- MgWTe₃O₁₂ (P2, #3): r²SCAN shifted to the HSE06 gap n(589 nm) nearly ⊥ bc 2.10, refractive index for 589 nm light polarised parallel to the b-axis 2.22, refractive index at 589 nm at 4° to the c axis 2.37
- CuGeF₅ (Immm, #71): r²SCAN shifted to the HSE06 gap a-axis refractive index at 589 nm 1.32, refractive index for 589 nm light polarised parallel to the b-axis 1.35, real part of the refractive index for E ∥ c at 589 nm 1.86
- C₁₂H₁₀Br₂N₂Zn (P-1, #2): r²SCAN+rVV10 shifted to the HSE06 gap RI at 589 nm (vibration direction 46° from b) 1.84, refractive index at 589 nm at 48° to the c axis 2.00, index of refraction at 30° to the a-axis for a wavelength of 589 nm 2.21
- C₈H₁₀CdCl₂N₄ (Pc, #7): r²SCAN+rVV10 shifted to the HSE06 gap real part of the refractive index for E ∥ c at 589 nm 1.65, refractive index for 589 nm light polarised parallel to the b-axis 1.76, RI (589 nm, ⊥ bc plane) 1.86